Calculated properties

r²SCAN predicts that Mn2FeRu in P4mm has an energy above the convex hull of 87 meV atom⁻¹, an E_coh of 4.37 eV/atom, a N(EF) of 0.72 per eV per atom, an unrenormalized Sommerfeld coefficient γ0 of 6.76 mJ/(mol K²) and a volumetric mass density of 8.31 g/cm^3. r²SCAN predicts that ThSi2-type yttrium disilicide (YSi2) in I41/amd has a S_vib(50 K) of 7.8 J/(mol K), a S_vib(100 K) of 27.0 J/(mol K), a S_vib(200 K) of 61.8 J/(mol K), a S_vib(298 K) of 87.6 J/(mol K), a S_vib(600 K) of 136.8 J/(mol K) and a S_vib(1000 K) of 174.6 J/(mol K). r²SCAN predicts that LaMg6Ag2 in P4/mmm has an energy above the convex hull of 38 meV atom⁻¹, an E_coh of 2.36 eV/atom, a N(EF) of 0.52 per eV per atom, an unrenormalized Sommerfeld coefficient γ0 of 10.98 mJ/(mol K²) and a volumetric mass density of 3.95 g/cm^3. r²SCAN gives Ti5Mo in P4/mmm an energy above the convex hull of 80 meV atom⁻¹, an E_coh of 4.81 eV/atom, a N(EF) of 1.51 per eV per atom, an unrenormalized Sommerfeld coefficient γ0 of 21.42 mJ/(mol K²) and a volumetric mass density of 5.44 g/cm^3. r2SCAN, harmonic gives Ba3Hf2O7 in I4/mmm a first phonon band gap edge ratio from r2SCAN (upper/lower, 1 when there is no gap) of 1.03, a zero-point energy EZP from r2SCAN phonons of 49.1 meV atom⁻¹ and an entropy of lattice vibrations at 298 K at the r2SCAN level of 324 J/(mol K). r²SCAN predicts that Mn2Rh4GaAl in P4/mmm has an energy above the convex hull of 0.0 meV atom⁻¹, an E_coh of 5.10 eV/atom, a N(EF) of 0.47 per eV per atom, an unrenormalized Sommerfeld coefficient γ0 of 8.88 mJ/(mol K²) and a volumetric mass density of 9.42 g/cm^3. r²SCAN predicts that ScNiSn in Pnma has an isochoric heat capacity CV at T = 50 K of 21.9 J/(mol K), an isochoric heat capacity CV at T = 100 K of 48.6 J/(mol K), an isochoric heat capacity CV at T = 200 K of 66.3 J/(mol K), an isochoric heat capacity CV at T = 298 K of 70.8 J/(mol K), an isochoric heat capacity CV at T = 600 K of 73.8 J/(mol K) and an isochoric heat capacity CV at T = 1000 K of 74.4 J/(mol K). r²SCAN predicts that Ca2In5Ga in I4/mmm has an energy above the convex hull of 75 meV atom⁻¹, an E_coh of 2.76 eV/atom, a N(EF) of 0.38 per eV per atom, an unrenormalized Sommerfeld coefficient γ0 of 7.20 mJ/(mol K²) and a volumetric mass density of 6.06 g/cm^3.